Crystal & Space group & Functional & Remark & Result \\
\hline
Zr$_{2}$SnGeO$_{8}$ & I$\bar{4}$2m & MACE-MPA-0 (machine-learned potential) & - & volume of the conventional unit cell (24 atoms) 270.5 Å³; volume per atom 11.27 Å³ \\
Ba2ZrTaO6 & Fm-3m & r2SCAN & - & volume of the conventional unit cell 571.2 Å³; number of atoms in the cell 40 \\
WTe2O8 & P-3m1 & r2SCAN+rVV10 & doubtful & volume of the conventional unit cell 138.7 Å³; number of atoms in the cell 11; volume per atom 12.61 Å³ \\
cobalt platinum nickel silicide CoPt$_{2}$NiSi$_{4}$ & Pm & MACE-MPA-0 (machine-learned potential) & - & volume of the conventional unit cell (8 atoms) 108.4 Å³ \\
LiZnP & F-43m & rSCAN & - & volume of the conventional unit cell (12 atoms) 184.9 Å³ \\
strontium calcium zirconium nitride SrCa$_{2}$Zr$_{3}$N$_{6}$ & C2/m & PBEsol & - & volume of the conventional unit cell (24 atoms) 322.6 Å³ \\
Sc2Zr & C2/m & r2SCAN & - & volume of the conventional unit cell 291.1 Å³; number of formula units Z 4 \\
lutetium indium gallium selenide Lu$_{2}$InGaSe$_{6}$ & P$\bar{6}$m2 & PBEsol & - & volume of the conventional unit cell 263.4 Å³; number of atoms in the cell 10 \\
SiGe3O8 & P1 & PBEsol & - & volume of the conventional unit cell 230.3 Å³; number of formula units Z 1; volume per atom 19.19 Å³ \\
BH3Se & Pmc21 & r2SCAN+rVV10 & - & volume of the conventional unit cell (Z = 2) 119.6 Å³; volume per atom 11.96 Å³ \\
yttrium iridium germanide YIr$_{4}$Ge$_{6}$ & I$\bar{4}$2m & PBEsol & - & volume of the conventional unit cell (Z = 2) 386.7 Å³ \\
AuAgPd2In & R3m & PBEsol & - & volume of the conventional unit cell (hexagonal axes, 15 atoms) 251.4 Å³; volume per atom 16.76 Å³ \\
AlGeAsO$_{6}$ & P312 & r2SCAN & - & volume of the conventional unit cell 81.63 Å³; number of formula units Z 1 \\
In$_{2}$Al$_{3}$P$_{3}$As$_{2}$ & R3m & PBEsol & - & volume of the conventional unit cell (hexagonal axes) 700.4 Å³; number of formula units Z 3; volume per atom 23.35 Å³ \\
scandium niobium oxide ScNbO$_{4}$ & P$\bar{4}$m2 & PBEsol & - & volume of the conventional unit cell 62.66 Å³; number of atoms in the cell 6 \\
Mo3WSe12 & R-3 & r2SCAN & - & volume of the conventional unit cell (hexagonal axes) 1058 Å³; number of atoms in the cell 48 \\